DFT results

Within r2SCAN meta-GGA, orthorhombic BaSrMgAs2 (barium strontium magnesium arsenide) (Cmc21, No. 36) is found to have a refractive indices for light polarised (along a) of 2.791, a refractive indices for light polarised (along b) of 2.773 and a refractive indices for light polarised (along c) of 2.789.